Computed values

We ran hybrid DFT (HSE06) on Al5P2As2Sb in R3m and found that its theoretical direct band gap is 1.466 eV.

We ran HSE06+D3 on AgNCO in Cmcm (remark: doubtful: it relaxed to a cell whose proportions differ from the given one's by over 8%) and found that its theoretical direct band gap is 3.757 eV.

We ran N12-SX on CaMg2Se3 in Immm and found that its theoretical direct band gap is 3.155 eV.

We ran DFT (r2SCAN) on AlBP2 in R3m (-1% uniaxial strain along [0001]) and found that its theoretical direct band gap is 1.803 eV.

We ran DFT (PBEsol) on SrPbCdO2ICl in Cm and found that its theoretical direct band gap is 2.961 eV.

As measured, As2O3 (monoclinic, P21/c) at ambient pressure has a band gap of 4.0 eV. When As2O3 in P63mc (at 12 GPa) is calculated with hybrid DFT (HSE06), the theoretical direct band gap is 2.313 eV and the median photon energy hν for optical transitions is 6.380 eV.

When C4H7BrINS2 in Cc (-1.5% uniaxial strain along [100]) is calculated with HSE06+D3, the theoretical direct band gap is 3.660 eV.

When Hg3Be2Se4Te in R3m is calculated with HISS, the theoretical direct band gap is 0.175 eV.

When C5H7N11O6 in P-1 (at 0.5 GPa) is calculated with rVV10, the theoretical direct band gap is 1.485 eV.

We ran hybrid DFT (HSE06) on PbCdSTe in R3m (at 0.5 GPa) and found that its theoretical direct band gap is 1.194 eV.

When Mg2STe in R-3m is calculated with LC-ωPBE, the theoretical direct band gap is 6.550 eV.

When Ba2YAsO6 in Fm-3m (on the lattice of Ba2ScAsO6) is calculated with DFT (r2SCAN), the theoretical direct band gap is 4.859 eV.

When LiScCl4 in P2/m is calculated with rVV10, the theoretical direct band gap is 2.779 eV.

When HgZn4SeTe4 in Cm (at 6 GPa) is calculated with mBEEF, the theoretical direct band gap is 1.138 eV.

When Pb3CdS2Se2 in R-3m is calculated with HISS+SOC, the theoretical direct band gap is 0.790 eV.

We ran HSE06+D3(BJ) on a free-standing 2D crystal of ZrBrCl in R3m (4 layers) and found that its theoretical direct band gap is 1.045 eV and its harmonic mean of the directional hole effective masses is 0.405 m_e.